Calculated properties

SrLaAgS₂Te (space group Cmcm), point defect S(Ag)⁰, cell size N_atoms = 36 by HSE → calculated largest energy gap near the Fermi level 1.331 eV, calculated energy gap between occupied and unoccupied states 0.000 eV
V₅Au (space group Cmmm) by HSE → average volume per atom 13.7 Å^3/atom
Zr₃Ga (space group Pm-3n) by r²SCAN → bulk modulus K 105 GPa
In₂O₃-SiO₂-MgO glass (35.2 mol% SiO₂ and 23.9 mol% MgO, balance In₂O₃) by r2SCAN+rVV10 (remark: a learned potential made the glass) → isochoric specific heat capacity from harmonic phonons at 100 K 0.187 kJ/(kg K), isochoric specific heat capacity from harmonic phonons at 150 K 0.280 kJ/(kg K), isochoric specific heat capacity from harmonic phonons at 200 K 0.353 kJ/(kg K), isochoric specific heat capacity from harmonic phonons at 250 K 0.409 kJ/(kg K), isochoric specific heat capacity from harmonic phonons at 300 K 0.451 kJ/(kg K), isochoric specific heat capacity from harmonic phonons at 400 K 0.507 kJ/(kg K)
CsNiIrF6 (space group Imma) by r2SCAN+U → cesium 5p occupation number per atom 6.0, centroid of the occupied Cs 5p PDOS (E_VBM = 0) -7.44 eV, nickel 3d occupation number per atom 8.1, centroid of the occupied Ni 3d PDOS (E_VBM = 0) -3.12 eV, iridium 5d occupation number per atom 6.9, centroid of the occupied Ir 5d PDOS (E_VBM = 0) -1.91 eV
barium indate (space group P4/mmm), n-type conduction by HSE06+SOC → 600 K Seebeck coefficient when doped to 1e+18 carriers per cubic centimeter -407 μV K⁻¹, 600 K Seebeck coefficient when doped to 1e+19 carriers per cubic centimeter -217 μV K⁻¹, 600 K Seebeck coefficient when doped to 1e+20 carriers per cubic centimeter -73 μV K⁻¹
R-3m Y2C(10-14) on I4/mmm Ca4Bi2O(001) by r2SCAN+rVV10 → shortest distance across the interface 2.63 angstrom, interface dipole 0.09 eV
C₁₂H₁₆Cl₄N₂O₆Pd (space group P-1) by r2SCAN+rVV10 → slope of Eg versus pressure 35.8 meV/GPa, calculated hydrostatic deformation potential of the gap (dE_g/dlnV) -0.54 eV, calculated dE_g^dir/d ln V -0.64 eV, hydrostatic bulk modulus 15.2 GPa
CsScCdBr₆ (space group P312) by GGA-PBEsol → lowest zone-center optical phonon frequency (negative if imaginary) 30.40 cm^-1, direction-averaged optical dielectric constant 3.279, zero-frequency electronic refractive index (directional average) 1.811, optical anisotropy Δn (ne − no) -0.185
Pd₂I₃Br (space group P2₁) by r²SCAN → net magnetization 0.00 μB/atom
SrBiO₃ (space group R3), n-type conduction by r2SCAN+SOC → 300 K Seebeck coefficient when doped to 1e+18 carriers per cubic centimeter -720 μV K⁻¹, 300 K Seebeck coefficient when doped to 1e+19 carriers per cubic centimeter -522 μV K⁻¹, 300 K Seebeck coefficient when doped to 1e+20 carriers per cubic centimeter -326 μV K⁻¹, 300 K Seebeck coefficient when doped to 1e+21 carriers per cubic centimeter -146 μV K⁻¹
Sc₂WIr₅B₂ (space group P4/mbm) by r²SCAN → interband contribution to ε2 at 3 eV 21, interband contribution to ε2 at 5 eV 13